Formula  Symmetry  Method  Result
Tl2PbP2O7  R32  r2SCAN meta-GGA  hull distance 49 meV/atom; cohesive energy per atom 4.71 eV/atom; crystal density 6.45 g/cm3; energy of formation including the spin-orbit interaction -1.846 eV/atom
RbHg2AuCl8 (rubidium mercury gold chloride)  P-1  r2SCAN+rVV10  hull distance 52 meV/atom; cohesive energy per atom 2.35 eV/atom; crystal density 4.53 g/cm3; energy of formation including the spin-orbit interaction -0.966 eV/atom
BiInAl2S6 (bismuth indium aluminum sulfide)  C2/c  r2SCAN meta-GGA  hull distance 35 meV/atom; cohesive energy per atom 3.85 eV/atom; crystal density 4.10 g/cm3; energy of formation including the spin-orbit interaction -0.854 eV/atom
RaCuAmO2(BO3)  P4bm  r2SCAN+U  hull distance 50 meV/atom; crystal density 8.83 g/cm3; energy of formation including the spin-orbit interaction -2.625 eV/atom